DFT results

[r²SCAN+rVV10] Cs2ZnSiS4 [Fddd]: Zn quadrupolar coupling magnitude = 5.61 MHz, frequency of the uppermost Zn NQR line = 1.67 MHz, V_zz(Si) = -0.044 ×10²¹ V/m², asymmetry parameter η of the Si EFG tensor = 0.23, V_zz(S) = 9.11 ×10²¹ V/m², asymmetry parameter η of the S EFG tensor = 0.85
[r²SCAN+rVV10] RbK2Cu3Sb2 [R-3m]: K quadrupolar coupling magnitude = 2.52 MHz, frequency of the uppermost K NQR line = 1.26 MHz, V_zz(Cu) = -7.78 ×10²¹ V/m², asymmetry parameter η of the Cu EFG tensor = 0.15, Cu quadrupolar coupling magnitude = 41.4 MHz, frequency of the uppermost Cu NQR line = 20.8 MHz
[DFT-r2SCAN] LiAg2ZnCl6 [P1]: Zn quadrupolar coupling magnitude = 11.6 MHz, frequency of the uppermost Zn NQR line = 3.40 MHz
[DFT-r2SCAN] BaInOsO6 [P312]: In quadrupolar coupling magnitude = 86.2 MHz, frequency of the uppermost In NQR line = 14.3 MHz, V_zz(O) = 5.58 ×10²¹ V/m², asymmetry parameter η of the O EFG tensor = 0.73, O quadrupolar coupling magnitude = 3.45 MHz, frequency of the uppermost O NQR line = 0.955 MHz
[r²SCAN+rVV10] BaSrSb [P4/nmm]: Sr quadrupolar coupling magnitude = 31.2 MHz, frequency of the uppermost Sr NQR line = 5.20 MHz, V_zz(Sb) = 2.60 ×10²¹ V/m², asymmetry parameter η of the Sb EFG tensor = 0.00, Sb quadrupolar coupling magnitude = 34.2 MHz, frequency of the uppermost Sb NQR line = 10.2 MHz
[DFT-r2SCAN] AuCrGeSe3 [Cmcm]: Ge quadrupolar coupling magnitude = 36.6 MHz, frequency of the uppermost Ge NQR line = 5.89 MHz
[r²SCAN+U] CaV2O4 [C222_1]: V quadrupolar coupling magnitude = 7.30 MHz, frequency of the uppermost V NQR line = 1.47 MHz
[DFT-r2SCAN] LiSrTa2O6(OH) [Ama2]: Sr quadrupolar coupling magnitude = 13.9 MHz, frequency of the uppermost Sr NQR line = 2.29 MHz, V_zz(H) = 4.12 ×10²¹ V/m², asymmetry parameter η of the H EFG tensor = 0.02, H quadrupolar coupling magnitude = 0.285 MHz, frequency of the uppermost H NQR line = 0.215 MHz